Simulation summary

formula	space group	system	functional	remark	result	lab value
Rb₂NiS₂(010) surface	Immm	10.7 Å film	EV93	-	VBM depth below vacuum 3.1 eV	-
Sc₃Ti₅N₈	R-3m	-	r2SCAN meta-GGA	-	net spin moment 0.0 Bohr magnetons per atom	-
Ba₃SrGe₂O₈	P-3m1	mobile electrons	HSE06+SOC	-	thermopower at 600 K for a doping level of 1e+18 cm⁻³ -462 uV/K; thermopower at 600 K for a doping level of 1e+19 cm⁻³ -268 uV/K; thermopower at 600 K for a doping level of 1e+20 cm⁻³ -103 uV/K	-
Zr₃P	P4₂/n	-	r2SCAN meta-GGA	-	density of states at the Fermi level 0.72 per eV per atom	-
GaAl₄As₂Sb₃	I-4m2	-	PET-OMAD-S (machine-learned potential)	-	C44 38.80 GPa; Poisson's ratio (Hill) 0.271; Vickers hardness (empirical model) 4.449 GPa; isotropic aggregate VP 4.649 km s⁻¹; vt (polycrystal) 2.606 km s⁻¹; Debye characteristic temperature from elastic data 289.6 K	-
NaCl-type thallium(I) bromide	-	-	r2SCAN+rVV10	-	energy above hull (E_hull) 34 meV per atom; cohesion energy 2.84 eV/atom; crystal density 6.56 g/cm3; DFT+SOC formation energy -0.836 eV/atom	TlBr (CsCl type, Pm-3m): density = 7.56 g/cm³; TlBr (Pm-3m): cohesive energy = 2.4 eV per atom, formation enthalpy = -173.2 kJ/mol, or -0.8975 eV/atom (298.15 K)
C₂₀H₁₅FN₂O₂	P-1	-	r2SCAN+rVV10 shifted to the HSE06 gap	-	n(589 nm) at 22° from the b axis 1.53; real part of the refractive index at 589 nm with the electric field 10° off the a axis 2.01; refractive index n for 589 nm light polarised at 24° to the c axis 2.13	-
HoMg₂	P6₃/mmc	-	r2SCAN meta-GGA	-	minimum Mg–Mg interatomic distance 2.93 Å; closest Ho–Mg contact distance 3.51 Å	-
BaZnOS (barium zinc oxysulfide)	P6₃mc	-	PBEsol+U+D4	-	lowest q = 0 optical phonon frequency ν_opt (minus sign if imaginary) 52.46 1/cm; average electronic part of the relative permittivity 5.069; direction-averaged n(0) 2.252; double refraction (ne − no) -0.223	-
BiCuO₂	R-3m	-	r2SCAN+U	-	crystal density 7.34 g/cm3; energy above the convex hull of competing phases 129 meV per atom	-
Rb₂Pu₃VO₁₂	C2/m	-	r2SCAN+U	-	ΔHf -2.5 eV/atom	-
alpha-Sr₂GeN₂	-	-	r2SCAN meta-GGA	-	rigidity modulus 40.0 GPa; E 101 GPa; Poisson ratio 0.26; crystal density 4.91 g/cm3; bulk modulus −V(∂P/∂V) 68.5 GPa; universal anisotropy factor AU 0.07	-
Ba₃InN	Pm-3m	-	r2SCAN meta-GGA	-	rigidity modulus 13 GPa; E 34 GPa	-
Rb₂MoCl₄Br₂	I4/mmm	-	AM05	-	ΔHf -1.3 eV/atom	-
orthorhombic sodium tantalate	Pnma	-	r2SCAN meta-GGA	-	incompressibility 134 GPa	-
crystalline Zr₃TaN₄/ZrO₂, with 2 interfacial O atoms per nm²	-	-	r2SCAN meta-GGA	a learned potential made the glass; this method failed its lab check	effective work function 3.725 eV	-
InSb3Se3Te3	Pm	-	BEEF-vdW	-	ΔHf -0.2 eV/atom	-
Ir₂S₃ (iridium(III) sulfide)	R-3c	-	r2SCAN meta-GGA	-	E(VB) − E(VB−1) 0.05 eV	-
Zn₀.₆₈₇₅Mg₀.₃₁₂₅Se₀.₁₂₅Te₀.₈₇₅/Hg₀.₁₂₅Cd₀.₈₇₅S₀.₇₅Se₀.₂₅ on Cd₀.₇₅Mg₀.₂₅Se(110)	-	-	HSE06+SOC	-	ΔEc (Hg₀.₁₂₅Cd₀.₈₇₅S₀.₇₅Se₀.₂₅ relative to Zn₀.₆₈₇₅Mg₀.₃₁₂₅Se₀.₁₂₅Te₀.₈₇₅) -1.488 eV; ΔEv (Zn₀.₆₈₇₅Mg₀.₃₁₂₅Se₀.₁₂₅Te₀.₈₇₅ relative to Hg₀.₁₂₅Cd₀.₈₇₅S₀.₇₅Se₀.₂₅) 0.790 eV; theoretical bandgap of Zn₀.₆₈₇₅Mg₀.₃₁₂₅Se₀.₁₂₅Te₀.₈₇₅ 2.138 eV; theoretical bandgap of Hg₀.₁₂₅Cd₀.₈₇₅S₀.₇₅Se₀.₂₅ 1.439 eV	-
K₂ScSbS₄	P2/m	-	optB86b-vdW	-	V/N 24 Å^3/atom	-
LuMgNO	P4/mmm	+3% biaxial strain in the (110) plane	optB86b-vdW	-	strain energy 22.99 meV per atom; mean biaxial stress (tension positive) 9.758 GPa	-
V₄MnRu₃	P4/mmm	-	r2SCAN meta-GGA	metallic, and in good metals electrons carry most of the heat	B/G 1.83; longitudinal wave speed cL 6.05 km s⁻¹; sound velocity vT (shear mode) 3.40 km s⁻¹; Debye-averaged speed of sound 3.78 km s⁻¹; θD 475 K; minimum lattice contribution to the thermal conductivity 1.3 W/(m K)	-
YZnGa(10-12) surface	P6₃/mmc	terminated by ZnGa over 2 Y	r2SCAN meta-GGA	-	isotropic part of the surface stress tensor (positive for tension) 1.0 N/m	-
Ti₂NiSi₂	Immm	-	r2SCAN meta-GGA	-	incompressibility 173 GPa	-
TlAg₂IrCl₆	R-3	-	r2SCAN+rVV10	-	EFG tensor eigenvalue Vzz for Tl -10.9 ×10²¹ V/m²; Tl quadrupolar asymmetry parameter ηQ 0.00; EFG tensor eigenvalue Vzz for Ag 4.36 ×10²¹ V/m²; Ag quadrupolar asymmetry parameter ηQ 0.00; EFG tensor eigenvalue Vzz for Cl 16.3 ×10²¹ V/m²; Cl quadrupolar asymmetry parameter ηQ 0.14	-
BaYAgF₆	P-31c	-	r2SCAN meta-GGA	-	effective mass of conduction electrons within the a–b plane 0.63 m₀; me* along c 0.68 m₀	-
amorphous Si₄₀.₇O₁₄.₈N₄₄.₄	-	-	r2SCAN+rVV10	a learned potential made the glass; this method failed its lab check; its conductivities tend to be low	kAF (T = 600 K) 1.67 W/(m K)	-
MgZn₄STe₄	I-4	-	r2SCAN meta-GGA	-	theoretical bandgap 2.0 eV	-
C3H9ClSi	P21/m	at 8 GPa	optB88-vdW	-	theoretical lowest direct band-gap energy E_dir 6.147 eV	-
Sr3Ga3TaSi2O14	P321	(10-10) surface	r2SCAN+rVV10	-	surface χ (semilocal DFT) 2.63 eV; semilocal ionisation potential IP = E_vac − EV 7.32 eV	-
CsLiHgSe2	I-4m2	-	HSE06 hybrid DFT	-	hole conductivity effective mass (directional harmonic mean) 0.540 m₀	-
La₂YTl₃S₃TeSe₂	P1	-	rev-vdW-DF2	-	V/N 31 Å^3/atom	-